Computed values

GeGa₂Se₂Te₂ in I4̄m2 by SevenNet-0 (machine-learned potential) -> unit cell volume (Z = 2) 366.1 Å³
SrCaFePbO6 in F-43m by CHGNet 0.3.0 (machine-learned potential) -> conventional cell volume 541.1 Å³, number of formula units Z 4
Pb2SnZnS4 in Pm by PET-OMAD-S (machine-learned potential) -> cell volume 215.1 Å³, number of formula units Z 1
CuCr₄VS₈ in F4̄3m by MACE-MPA-0 (machine-learned potential) (remark: not the ground state) -> cell volume V (Z = 4) 998.6 Å³
Hf₃Co₂Ga₃ in P6̄2m by PBEsol -> unit cell volume (Z = 1) 126.9 Å³
Sb2Ga3P5 in I-4m2 by PBE -> cell volume V 478.4 Å³, number of formula units Z 2
Mg₂InBi in Pmmn by r2SCAN+D4+SOC -> conventional cell volume (Z = 2) 199.0 Å³
BaZrAs2O8 in P-3 by PBEsol -> unit cell volume (12 atoms) 188.6 Å³
Re₆IrPd in P6̄m2 by PBEsol -> volume of the conventional unit cell 115.0 Å³, number of formula units Z 1, volume per atom 14.38 Å³
NbAuIn in P63/mmc by HISS -> cell volume 111.0 Å³, number of formula units Z 2
SrAs₂S₄ in P1 by r2SCAN -> unit-cell volume (Z = 1) 191.7 Å³, volume per atom 27.38 Å³
anatase-type SnO₂ by rVV10 -> conventional cell volume (12 atoms) 172.3 Å³